## wurtz-kesterite copper zinc silicon sulfide, +1.5% biaxial strain in the (001) plane
DFT (PBEsol) results
lowest optical phonon at the zone centre (negative if imaginary): 69.93 cm⁻¹
mean electronic relative permittivity: 7.799
long-wavelength refractive index (mean over directions): 2.793

## Si₃Ge₄ in R3̄m, rhombohedral
r2SCAN meta-GGA results
lowest optical phonon at the zone centre (negative if imaginary): 46.46 cm⁻¹
mean lattice thermal conductivity at 300 K: 57.20 W/(m K)
lattice thermal conductivity across the c axis at 300 K: 64.91 W/(m K)
lattice thermal conductivity along the c axis at 300 K: 41.77 W/(m K)
mean lattice thermal conductivity at 300 K with a single isotope of each element: 66.61 W/(m K)

## MgAu₂ZnSn in P3m1, trigonal
PET-MAD-S 1.6 (machine-learned potential) results
lowest optical phonon at the zone centre (negative if imaginary): 38.88 cm⁻¹

## Al2PAs in P3m1, +2.4% biaxial strain in the (0001) plane
PET-OMAD-S (machine-learned potential) results
lowest optical phonon at the zone centre (negative if imaginary): 82.77 cm⁻¹
mean lattice thermal conductivity at 300 K: 39.56 W/(m K)
lattice thermal conductivity across the c axis at 300 K: 44.08 W/(m K)
lattice thermal conductivity along the c axis at 300 K: 30.52 W/(m K)
mean lattice thermal conductivity at 300 K with a single isotope of each element: 39.56 W/(m K)

## Ga4AlBN6 in R3, at 4 GPa
PET-OMAD-S (machine-learned potential) results
lowest optical phonon at the zone centre (negative if imaginary): 157.2 cm⁻¹

## CaF2-type chromium dioxide
r2SCAN meta-GGA results
lowest optical phonon at the zone centre (negative if imaginary): 385.4 cm⁻¹

## chalcopyrite cadmium tin phosphide in I4̄2d, tetragonal, +6.75% shear strain between [001] and [100]
MACE-MPA-0 (machine-learned potential) results
lowest optical phonon at the zone centre (negative if imaginary): 50.94 cm⁻¹

## Ca₂ScAuO₆ in Fm3̄m, cubic
MACE-MPA-0 (machine-learned potential) results
lowest optical phonon at the zone centre (negative if imaginary): -218.8 cm⁻¹